Simulation summary

* C4O2S4 [P21/c]: HSE06+D3 unit cell volume (20 atoms) 329.6 Å³
* Mo5Al [P2/m]: SCAN+rVV10 cell volume V 91.79 Å³, number of formula units Z 1, volume per atom 15.30 Å³
* CoPdNi$_3$ [Imm2]: PBEsol conventional cell volume 113.2 Å³, number of formula units Z 2, volume per atom 11.32 Å³
* MoZrCN [P4mm]: optB88-vdW unit-cell volume 92.79 Å³, number of atoms in the cell 8, volume per atom 11.60 Å³
* GdWP [P$\bar{6}$2m]: r2SCAN cell volume (9 atoms) 164.7 Å³, volume per atom 18.30 Å³
* D022 niobium trialuminide: PBEsol unit cell volume 125.3 Å³, number of formula units Z 2
* Bi₂Sb₂SeSTe₄ [#10]: HSE06+D3(BJ) volume of the conventional unit cell 291.3 Å³, number of atoms in the cell 10
* Au2GeS3 [Imm2]: PBEsol cell volume 256.4 Å³, number of atoms in the cell 12
* YNiAl2 [Cmmm]: r2SCAN conventional cell volume (Z = 4) 294.0 Å³
* YCuOS [P$\bar{6}$m2]: SevenNet-l3i5 (machine-learned potential) volume of the unit cell 85.06 Å³, number of atoms in the cell 4, volume per atom 21.27 Å³
* Ba2HfZrTe6 [P-3m1]: PET-MAD-S 1.6 (machine-learned potential) conventional cell volume (10 atoms) 346.7 Å³
* Pd$_3$Si$_4$ [C2/m]: PBEsol conventional cell volume 216.5 Å³, number of formula units Z 2
* Rb$_2$KTa$_3$O$_9$ [P3m1]: PBEsol cell volume 194.0 Å³, number of atoms in the cell 15, volume per atom 12.93 Å³
* CsAuS$_2$O$_8$ [P$\bar{1}$]: r2SCAN unit cell volume 189.6 Å³, number of formula units Z 1, volume per atom 15.80 Å³
* Ta$_3$Cr [P4/mmm]: LDA unit cell volume 62.50 Å³, number of atoms in the cell 4
* Ca3Ag2Zn [P4/mmm]: r²SCAN+SOC unit cell volume 149.1 Å³, number of formula units Z 1
* NaBaHfBiO$_6$ [F$\bar{4}$3m]: PBE volume of the unit cell 587.3 Å³, number of atoms in the cell 40, volume per atom 14.68 Å³
* rock-salt zinc monoxide [Fm$\bar{3}$m]: PET-OMat-S (machine-learned potential) unit cell volume 81.78 Å³, number of atoms in the cell 8, volume per atom 10.22 Å³
* Ti$_3$Ge [Pm$\bar{3}$n]: r2SCAN unit cell volume (8 atoms) 127.8 Å³, volume per atom 15.98 Å³
* TiTaGe$_2$ [Pmm2]: PBEsol unit cell volume (4 atoms) 64.25 Å³, volume per atom 16.06 Å³
* Cs$_2$PbHgF$_6$ [Fm$\bar{3}$m]: HSE06 volume of the conventional unit cell (Z = 4) 849.2 Å³
* Ca2FeSeCl4 [P-1]: r²SCAN+U+rVV10 cell volume 426.4 Å³, number of atoms in the cell 16
* MnZn$_{12}$ [Im$\bar{3}$]: r2SCAN (remark: doubtful) cell volume V (26 atoms) 386.3 Å³
* InNa$_7$O$_4$ [C2/m]: PBE conventional cell volume (Z = 2) 497.5 Å³
* Nb$_6$WZn [I4/mmm]: r²SCAN+SOC cell volume (Z = 2) 277.6 Å³
* La$_2$PdIrGa$_4$ [Amm2]: PBEsol cell volume V (16 atoms) 314.3 Å³
* Au$_2$AgIn [P4/mmm]: HSE06 unit-cell volume 73.99 Å³, number of atoms in the cell 4
* HfNb$_5$N$_6$ [P$\bar{6}$m2]: PBEsol conventional cell volume 126.8 Å³, number of formula units Z 1, volume per atom 10.56 Å³
* GaHf$_5$S$_8$ [C2/m]: r2SCAN conventional cell volume (Z = 2) 595.0 Å³
* Cs$_2$InBiBr$_6$ [Fm$\bar{3}$m]: PET-MAD-S 1.6+D3(BJ) (machine-learned potential) cell volume V (Z = 4) 1584 Å³, volume per atom 39.60 Å³
* ZrSiC$_2$ [P$\bar{6}$m2]: LDA unit cell volume (Z = 1) 59.44 Å³, volume per atom 14.86 Å³
* Rb$_3$TaS$_2$Se$_2$ [Fmm2]: PBEsol cell volume V (32 atoms) 1069 Å³, volume per atom 33.41 Å³